With vdW-DF3-opt2, we obtain for vacancy-ordered double perovskite SnRb2Br6 (Fm-3m) a calculated density of 4.31 g/cm3 and an energy relative to the most stable decomposition products of -84 meV/atom.
Calculations on orthorhombic BeNpB4 (Pbam) with DFT (r2SCAN) yield a calculated density of 8.42 g/cm3, an energy relative to the most stable decomposition products of 111 meV/atom, an energy of cohesion of 5.87 eV per atom and a DOS at E_F of 0.34 per eV per atom.
Calculations on OsNF2 (Cc) with DFT (r2SCAN) yield a calculated density of 7.75 g/cm3, an energy relative to the most stable decomposition products of 85 meV/atom, an energy of cohesion of 4.75 eV per atom and a DOS at E_F of 0.22 per eV per atom.
With DFT (PBE), we obtain for rhombohedral HfGdN2 (R-3m) a calculated density of 11.35 g/cm3, an energy relative to the most stable decomposition products of -79 meV/atom, an energy of cohesion of 6.85 eV per atom and a DOS at E_F of 0.28 per eV per atom.
With DFT (r2SCAN), we obtain for cubic MoKRb2F6 (Fm-3m) a calculated density of 3.74 g/cm3, an energy relative to the most stable decomposition products of 10 meV/atom and an energy of cohesion of 4.23 eV per atom. In experiments on MoKRb2F6 (Fm-3m), the density is 3.92 g/cm³ (elpasolite, powder).
With DFT (r2SCAN), we obtain for orthorhombic CdPt2CaLi (Pmmn) a calculated density of 9.63 g/cm3, an energy of cohesion of 3.93 eV per atom and a DOS at E_F of 0.30 per eV per atom.
Calculations on monoclinic WBa3B2O9 (Cm) with DFT (r2SCAN) yield a calculated density of 5.60 g/cm3 and an energy of cohesion of 6.32 eV per atom.
With r2SCAN+rVV10, we obtain for orthorhombic VCu2RbS4 (Ama2) a calculated density of 3.67 g/cm3, an energy relative to the most stable decomposition products of -20 meV/atom and an energy of cohesion of 4.27 eV per atom.